Computed values

Formula & Symmetry & Method & Volume of the conventional unit cell [Å³] & Number of atoms in the cell \\
\hline
tetragonal Th$_{2}$Ge$_{2}$AsTe & P4/nmm & DFT (r2SCAN) & 309.2 & 12 \\